First-principles data

- AgTa4S8 [P63mc]: r²SCAN cell volume (26 atoms) 557.2 Å³
- orthorhombic GaLiMg4O6 [Cmmm]: r2SCAN+rVV10 unit cell volume (24 atoms) 215.3 Å³
- orthorhombic F6NO2Os [Cmmm]: r2SCAN+rVV10 unit cell volume 252.2 Å³, number of formula units Z 2, volume per atom 12.61 Å³
- trigonal Al4SSe3 [P3m1]: rev-vdW-DF2 unit-cell volume 193.8 Å³, number of formula units Z 1
- hexagonal hafnium nitride (HfN) [P63/mmc]: MS2 cell volume (4 atoms) 45.52 Å³, volume per atom 11.38 Å³
- tetragonal AuPd15Ti4 [P4/mmm]: r²SCAN cell volume V (Z = 1) 298.8 Å³
- rhombohedral B4CrV [R3m]: PBEsol volume of the unit cell (hexagonal axes) 142.6 Å³, number of atoms in the cell 18
- rhombohedral boron carbide [R-3m]: r²SCAN conventional cell volume (hexagonal axes) 332.1 Å³, number of atoms in the cell 45
- rhombohedral IrMg3Zn8 [R3m]: r²SCAN volume of the unit cell (hexagonal axes) 537.8 Å³, number of formula units Z 3
- triclinic AsB3InPSb2 [P1]: r²SCAN volume of the conventional unit cell (Z = 1) 147.5 Å³
- monoclinic GeN2OSi [Cc]: MACE-MPA-0 (machine-learned potential) unit-cell volume (20 atoms) 264.3 Å³
- orthorhombic C5Hf4Ti [Immm]: r²SCAN cell volume V 240.6 Å³, number of atoms in the cell 20